With r2SCAN+rVV10, we obtain for the neutral bromine vacancy (V_Br) in tetragonal RbBa3Te3Br [P4/mmm] a change of the net moment by a vacancy of 0.99 μB.
With r2SCAN, we obtain for the neutral oxygen vacancy (V_O) in rhombohedral AgTaO3 [R-3] a change of the net moment by a vacancy of 0.00 μB.
Calculations on the neutral oxygen vacancy (V_O) in monoclinic La2MgPtO6 [P21/c] with r2SCAN yield a change of the net moment by a vacancy of 0.00 μB.
Calculations on the neutral cobalt vacancy (V_Co) in trigonal Y2Co3Si6 [P-3m1] with r2SCAN yield a change of the net moment by a vacancy of 0.00 μB.
With r2SCAN, we obtain for a neutral O vacancy in Mg3TeO6 [R-3] a change of the net moment by a vacancy of 0.00 μB.